## Co₂FeSi [P4/mmm, no. 123]
SevenNet-l3i5 (machine-learned potential) results
unit cell volume (Z = 1): 44.34 Å³

## Hg₂Cd₃S₄Se [R3m, no. 160]
DFT (PBEsol) results
volume of the conventional unit cell (hexagonal axes, 30 atoms): 768.9 Å³
volume per atom: 25.63 Å³